* Be2Zn3CdSe2Te4 [C2], +1% uniaxial strain along [100]: r²SCAN+SOC calculated bandgap 1.57 eV
* Cs2La2Te3S [P3m1]: r²SCAN+rVV10 shifted to the HSE06 gap n(0) 2.37, high-frequency dielectric constant 5.62, refractive index at 589 nm 2.62, birefringence in the long-wavelength limit 0.090, birefringence Δn at 589 nm 0.170, photon energy at which the direct absorption coefficient reaches 1 μm⁻¹ 2.64 eV
* La$_2$Ni$_4$PdSb$_3$ [P-4m2]: r²SCAN mass density 8.42 g/cc
* NiPdP [P4/nmm]: r²SCAN (remark: elastically unstable) elastic constant C$_{11}$ 182 GPa, elastic constant C$_{12}$ 151 GPa, elastic constant C$_{13}$ 161 GPa, elastic constant C$_{33}$ 294 GPa, elastic constant C$_{44}$ 12.3 GPa, elastic constant C$_{66}$ -29.9 GPa
* PtGe$_2$ [Pnnm]: HSE06 calculated bandgap 0.00 eV; vs lab value: band gap = 0 eV (metallic, no gap)
* W(110) on HfSiO4(101) (zircon structure): r²SCAN+rVV10 vertical distance across the interface 2.20 Å
* LaCu$_2$InO$_4$ [P-3m1]: SevenNet-0 (machine-learned potential) lowest zone-center optical phonon frequency (negative if imaginary) 28.94 cm^-1
* H3OBr [R3m], sheet, 3 layers: HSE06+D3 calculated bandgap 5.19 eV
* SrTcO$_3$ [Pnma]: r²SCAN electric field gradient V$_{zz}$ at Sr -3.22 ×10²¹ V/m², Sr-site field-gradient asymmetry parameter 0.67, Sr quadrupolar coupling magnitude 23.7 MHz, highest Sr NQR frequency 3.80 MHz, electric field gradient V$_{zz}$ at Tc 0.34 ×10²¹ V/m², Tc-site field-gradient asymmetry parameter 0.44
* CsK$_2$In$_3$F$_{12}$ [R-3m]: r²SCAN distance to the convex hull 51 meV atom⁻¹, atomization energy per atom 4.01 eV/atom, mass density 3.72 g/cc
* GaAlTeO$_6$ [P4$_2$nm]: r²SCAN with the gap of HSE06, with independent particles max. principal optical refractive index extrapolated to zero photon energy 1.94, single-oscillator energy E$_0$ 11.1 eV
* MgSn$_2$As$_2$ [Cmc2$_1$]: r²SCAN+rVV10 mass density 5.18 g/cc, ΔE vs. competing phases 84 meV atom⁻¹, atomization energy per atom 3.21 eV/atom